{"formula": "ordered MgW0.5Mo0.5N2", "sg": "#187", "case": "(10-13) slab", "xc": "r2SCAN", "remark": "may be polar", "surface energy per unit area [J/m2]": 2.85}